Within r2SCAN+rVV10, SrAs2S4 [P1] is found to have a conventional cell volume (Z = 1) of 178.2 Å³.
Ga3AlSb3N [Pmm2] was studied in r2SCAN+SOC, where its unit-cell volume (8 atoms) equals 184.3 Å³.
Within PBEsol, ordered In₀.₄Al₀.₆As [I4̄m2] is found to have a unit cell volume of 496.2 Å³ and a number of atoms in the cell of 20.
Na5LiO2Se [P4/mmm] was studied in r2SCAN, where its unit cell volume (Z = 1) equals 171.2 Å³.
Within PBEsol, A15 IrMo₃ is found to have a cell volume (8 atoms) of 120.6 Å³ and a volume per atom of 15.07 Å³.
AgLaMgSi₂ [I4̄m2] was studied in HSE06, where its cell volume (Z = 2) equals 203.8 Å³ and its volume per atom equals 20.38 Å³.
Within r2SCAN+rVV10, rock-salt RbH [Fm-3m] is found to have a volume of the conventional unit cell (8 atoms) of 210.4 Å³.
HfCo6Ge3Si3 [P-6m2] was studied in MACE-MPA-0 (machine-learned potential), where its unit cell volume equals 164.4 Å³, its number of formula units Z equals 1 and its volume per atom equals 12.65 Å³.